At the MACE-MPA-0 (machine-learned potential) level, Ga₂Al₃As₃Sb₂ (R3m) shows a volume of the conventional unit cell (hexagonal axes) of 773.5 Å³ and a number of formula units Z of 3.
At the EAM (force field) level, W₆PtAg (Pm3̄) shows a volume of the conventional unit cell of 133.9 Å³ and a number of atoms in the cell of 8.
At the mBEEF level, Mg₃FeO₄ (Pm3̄m) shows a volume of the conventional unit cell (Z = 1) of 75.48 Å³.
According to r2SCAN meta-GGA, Rh2GaSn2 (P-3m1) has a volume of the conventional unit cell of 90.20 Å³ and a number of atoms in the cell of 5.
At the r2SCAN+rVV10 level, SnGeSeS (P6₃mc) shows a volume of the conventional unit cell (8 atoms) of 203.8 Å³.
At the SevenNet-l3i5 (machine-learned potential) level, LuBiO2 (R-3m) shows a volume of the conventional unit cell (hexagonal axes) of 209.3 Å³ and a number of atoms in the cell of 12.
At the GGA-PBEsol level, Y₂AgZn₄Ga₃ (P4̄m2) shows a volume of the conventional unit cell of 178.2 Å³ and a number of atoms in the cell of 10.
According to r2SCAN+rVV10, half-Heusler ErNiBi has a volume of the conventional unit cell of 257.0 Å³, a number of formula units Z of 4 and a volume per atom of 21.42 Å³.
At the r2SCAN meta-GGA level, Hf₃TiO₈ (P4̄3m) shows a volume of the conventional unit cell (12 atoms) of 127.2 Å³ and a volume per atom of 10.60 Å³.
According to GGA-PBEsol, fluorite-type SrCl₂ (Fm3̄m) has a volume of the conventional unit cell of 329.6 Å³, a number of atoms in the cell of 12 and a volume per atom of 27.47 Å³.
At the GGA-PBEsol level, Ba3Pd2Cu2 (C2/m) shows a volume of the conventional unit cell (14 atoms) of 375.2 Å³.
According to GGA-PBEsol, In₂CO (P6̄m2) has a volume of the conventional unit cell of 62.65 Å³ and a number of atoms in the cell of 4.
At the GGA-PBEsol level, MgZnAl₄Se₈ (F4̄3m) shows a volume of the conventional unit cell of 1207 Å³, a number of formula units Z of 4 and a volume per atom of 21.55 Å³.
According to r2SCAN meta-GGA, CuAu-ordered InGaSb₂ has a volume of the conventional unit cell of 127.8 Å³ and a number of atoms in the cell of 4.
According to EAM (force field), MgAl₂ (Cmmm) has a volume of the conventional unit cell (12 atoms) of 218.9 Å³ and a volume per atom of 18.24 Å³.
At the r2SCAN meta-GGA level, Ti12In3Ga (P4/mmm) shows a volume of the conventional unit cell of 291.5 Å³ and a number of formula units Z of 1.